First-principles data

When monoclinic HfO2 (P21/c) is calculated with PBE0, the cell volume V is 138.7 Å³ and the number of formula units Z is 4.
When rhombohedral ordered Cd0.6Hg0.4S0.2Se0.8 (R3m) is calculated with Stillinger-Weber (force field), the cell volume V (hexagonal axes) is 818.3 Å³ and the number of atoms in the cell is 30.
We ran r2SCAN+U on rhombohedral BiCr3(BO3)4 (R32) and found that its cell volume V (hexagonal axes, 60 atoms) is 592.2 Å³.
When monoclinic Au3In2Sb (C2/m) is calculated with PET-OMAD-S (machine-learned potential), the cell volume V is 254.1 Å³ and the number of formula units Z is 2.
We ran r2SCAN meta-GGA on tetragonal ZrTiFe2Ir2Ga2 (I-4) and found that its cell volume V is 451.8 Å³ and its number of formula units Z is 4.
When FeAuSb4 (P2/m) is calculated with PET-OMat-S (machine-learned potential), the cell volume V (6 atoms) is 142.0 Å³.
When tetragonal Ta8V (I4/mmm) is calculated with PET-OMat-S (machine-learned potential), the cell volume V (Z = 2) is 320.3 Å³.
When tetragonal Ba2Zn2OSe2F2 (I4/mmm) is calculated with DFT-LDA, the cell volume V is 324.5 Å³ and the number of formula units Z is 2.
We ran BLYP on tetragonal TaRu and found that its cell volume V is 33.26 Å³ and its number of formula units Z is 1.
We ran r2SCAN+U+rVV10 on monoclinic Ni(NH3)2Cl2 (C2/m) and found that its cell volume V (22 atoms) is 227.3 Å³ and its volume per atom is 10.33 Å³.
We ran PET-OMAD-S (machine-learned potential) on purple plague (AuAl2) and found that its cell volume V is 216.5 Å³ and its number of atoms in the cell is 12.
When orthorhombic C2H6O2S (Cmcm) is calculated with r2SCAN+D4, the cell volume V is 400.4 Å³ and the number of atoms in the cell is 44.
When PbSi5C5Sn (P3) is calculated with PET-OMat-S (machine-learned potential), the cell volume V (12 atoms) is 163.3 Å³ and the volume per atom is 13.60 Å³.
When Rb2Ba2O3 (R-3m) is calculated with r2SCAN meta-GGA, the cell volume V (hexagonal axes, 21 atoms) is 515.8 Å³.
When tetragonal BaAg2O2 (I41/amd) is calculated with HSE06 hybrid DFT, the cell volume V is 377.0 Å³ and the number of atoms in the cell is 20.
When Cs4Pb4I9Br3 (Pm) is calculated with DFT (PBEsol), the cell volume V is 844.7 Å³ and the number of formula units Z is 1.
When Ce3Al (P63/mmc) is calculated with BLYP, the cell volume V (Z = 2) is 226.4 Å³.
We ran r2SCAN+U on tetragonal BiMnOsO6 (P42nm) and found that its cell volume V (18 atoms) is 227.2 Å³.
We ran PBE0 on elpasolite K2LiAlF6 and found that its cell volume V is 489.6 Å³, its number of formula units Z is 4 and its volume per atom is 12.24 Å³.
When orthorhombic MgMnSnO4 (Imma) is calculated with PBE+U, the cell volume V is 349.2 Å³, the number of formula units Z is 4 and the volume per atom is 12.47 Å³.
When Ag2ZnSnS4 (I-42m) is calculated with PET-OMat-S (machine-learned potential), the cell volume V (Z = 2) is 376.5 Å³.
We ran r2SCAN+rVV10 on cubic Ba3PtO (Pm-3m) and found that its cell volume V is 144.9 Å³ and its number of formula units Z is 1.
When monoclinic LaNi2B2 (C2/c) is calculated with r2SCAN+rVV10, the cell volume V (20 atoms) is 260.1 Å³ and the volume per atom is 13.01 Å³.
When alpha-Ta5Si3 (I4/mcm) is calculated with DFT (PBE), the cell volume V is 514.1 Å³, the number of formula units Z is 4 and the volume per atom is 16.07 Å³.
We ran DFT (PBE) on monoclinic CrRh6B3 (Cm) and found that its cell volume V (Z = 4) is 464.4 Å³ and its volume per atom is 11.61 Å³.
When rhombohedral ZrSi5C6 (R3) is calculated with r2SCAN meta-GGA, the cell volume V (hexagonal axes) is 402.4 Å³ and the number of atoms in the cell is 36.
We ran HSE06 hybrid DFT on tetragonal BaPt2Cu2 (I4/mmm) and found that its cell volume V (Z = 2) is 201.1 Å³.
We ran DFT (PBEsol) on monoclinic MgY2Te4 (C2/m) and found that its cell volume V is 435.1 Å³ and its number of atoms in the cell is 14.
We ran DFT (PBEsol) on La5NS4 (R-3m) and found that its cell volume V (hexagonal axes, Z = 3) is 691.0 Å³ and its volume per atom is 23.03 Å³.
We ran r2SCAN meta-GGA on rhombohedral MnFe2Pd3Ni3 (R32) and found that its cell volume V (hexagonal axes, 27 atoms) is 349.1 Å³.
We ran r2SCAN meta-GGA on ReCo2Pt (I-4m2) and found that its cell volume V (Z = 2) is 102.9 Å³.
When L21 TaNi2Ga is calculated with r2SCAN+rVV10, the cell volume V is 205.9 Å³, the number of formula units Z is 4 and the volume per atom is 12.87 Å³.